First-principles data

Q: What does r2SCAN+rVV10 give for tetragonal TaO2(100) on a fcc Au(111) substrate?
A: The ideal work of separation (W_sep) is 0.77 J m-2, the d_min (film–substrate) is 2.58 Å and the ΔΦ (TaO2 relative to Au) is -0.90 eV.

Q: What does r2SCAN+rVV10 give for cubic LaPd3(111) on a rhombohedral Sr3P2O8(0001) substrate (remark: this method failed a lab check: work of separation)?
A: The ideal work of separation (W_sep) is 0.772 J m-2.

Q: What does r2SCAN+rVV10 give for orthorhombic SrSn(010) on a bcc V(110) substrate?
A: The ideal work of separation (W_sep) is 1.60 J m-2, the d_min (film–substrate) is 2.89 Å and the ΔΦ (SrSn relative to V) is -2.79 eV.

Q: What does r2SCAN+rVV10 give for Cmcm ZrSi2(010) on P63/mmc InSe(0001) (remark: this method failed a lab check: work of separation)?
A: The ideal work of separation (W_sep) is 1.22 J m-2.

Q: What does r2SCAN+rVV10 give for L12 VIr3(110) on a rhombohedral TiNb3O6(10-11) substrate (remark: this method failed a lab check: work of separation)?
A: The ideal work of separation (W_sep) is 2.10 J m-2.

Q: What does r2SCAN+rVV10 give for the interface between Nb(110) and Pd2Si(11−21) (Fe2P type) (remark: this method failed its lab check)?
A: The separation work is 3.85 J m-2, the interfacial work of adhesion (bounded above by 2γ of the metal) is 3.85 J m-2 and the contact angle (CA) is 56 degrees.

Task: estimate the r2SCAN+rVV10 result for rhombohedral MgTiO3(0001) on a hexagonal BN(0001) substrate.
Answer: ideal work of separation (W_sep) 0.529 J m-2, d_min (film–substrate) 2.48 Å and interfacial dipole energy 0.582 eV

Q: What does r2SCAN+rVV10 give for I41/amd Sn(100) on P6/mmm MgB2(10-10), fit 4?
A: The ideal work of separation (W_sep) is 1.74 J m-2, the d_min (film–substrate) is 2.28 Å and the ΔΦ (Sn relative to MgB2) is -0.628 eV.

Task: estimate the r2SCAN+rVV10 result for zinc-blende BeTe(110) on a cubic Mg2Ge(111) substrate.
Answer: ideal work of separation (W_sep) 0.33 J m-2, d_min (film–substrate) 2.96 Å and interfacial dipole energy 0.08 eV

Task: estimate the r2SCAN+rVV10 result for hexagonal Sc2O2S(0001) on a rocksaline MgMoN2(0001) substrate.
Answer: ideal work of separation (W_sep) 0.92 J m-2, d_min (film–substrate) 2.04 Å and interfacial dipole energy -0.26 eV

Task: estimate the r2SCAN+rVV10 result for monoclinic Al2O3(100) on a cubic TiCoSb(100) substrate.
Answer: ideal work of separation (W_sep) 0.90 J m-2, d_min (film–substrate) 1.97 Å and interfacial dipole energy -0.16 eV

Task: estimate the r2SCAN+rVV10 result for orthorhombic Ag2BaSnSe4(010) on a rhombohedral RbNdS2(0001) substrate.
Answer: ideal work of separation (W_sep) 0.21 J m-2, d_min (film–substrate) 3.50 Å and interfacial dipole energy 1.97 eV

Task: estimate the r2SCAN+rVV10 result for cubic BaNbO3(111) on a hexagonal Pr(0001) substrate.
Answer: ideal work of separation (W_sep) 2.54 J m-2, d_min (film–substrate) 2.55 Å and ΔΦ (BaNbO3 relative to Pr) 0.782 eV

Q: What does r2SCAN+rVV10 give for hexagonal SrPd5(10-10) on a rhombohedral Ni3Se2(10-11) substrate?
A: The ideal work of separation (W_sep) is 1.95 J m-2, the d_min (film–substrate) is 2.33 Å and the ΔΦ (SrPd5 relative to Ni3Se2) is 0.66 eV.

Task: estimate the r2SCAN+rVV10 result for F-43m CdSe(100) on Fm-3m PbSe(100), fit 2.
Answer: ideal work of separation (W_sep) 0.606 J m-2, d_min (film–substrate) 2.97 Å and interfacial dipole energy 0.364 eV

Task: estimate the r2SCAN+rVV10 result for cubic BeS(110) on a trigonal SnSe2(0001) substrate.
Answer: ideal work of separation (W_sep) 0.24 J m-2, d_min (film–substrate) 3.57 Å and interfacial dipole energy 0.02 eV

Q: What does r2SCAN+rVV10 give for fcc Pt(100) on an orthorhombic BaSiO3(001) substrate (remark: this method failed a lab check: work of separation)?
A: The ideal work of separation (W_sep) is 1.08 J m-2.

Task: estimate the r2SCAN+rVV10 result for cubic LaB6(111) on an α-Pt2Si(100) substrate.
Answer: ideal work of separation (W_sep) 2.21 J m-2, d_min (film–substrate) 2.02 Å and ΔΦ (LaB6 relative to Pt2Si) -1.43 eV

Q: What does r2SCAN+rVV10 give for rhombohedral RbLuO2(0001) on an orthorhombic Ag2SeO4(001) substrate?
A: The ideal work of separation (W_sep) is 0.50 J m-2 and the d_min (film–substrate) is 2.97 Å.

Q: What does r2SCAN+rVV10 give for monoclinic InTaO4(010) on a monoclinic ZnV2O6(001) substrate?
A: The ideal work of separation (W_sep) is 1.09 J m-2, the d_min (film–substrate) is 1.98 Å and the interfacial dipole energy is -0.74 eV.

Task: estimate the r2SCAN+rVV10 result for the interface between W(110) and MoC(10−10) (tungsten carbide type).
Answer: separation work 6.13 J m-2, interfacial work of adhesion (bounded above by 2γ of the metal) 6.13 J m-2, contact angle (CA) 56 degrees and interface spacing 1.56 Å

Q: What does r2SCAN+rVV10 give for I-43d Cu15Si4(100) on P6/mmm LaZn5(11-21)?
A: The ideal work of separation (W_sep) is 2.64 J m-2, the d_min (film–substrate) is 2.30 Å and the ΔΦ (Cu15Si4 relative to LaZn5) is 0.96 eV.

Q: What does r2SCAN+rVV10 give for P-3m1 Ge2As2Te5(0001) on F-43m InP(111)A, fit 2?
A: The ideal work of separation (W_sep) is 0.450 J m-2, the d_min (film–substrate) is 3.12 Å and the interfacial dipole energy is -0.0779 eV.

Task: estimate the r2SCAN+rVV10 result for Ia-3 Lu2O3(110) on Fm-3m Rb2TeCl6(110).
Answer: ideal work of separation (W_sep) 0.364 J m-2, d_min (film–substrate) 2.68 Å and interfacial dipole energy -0.312 eV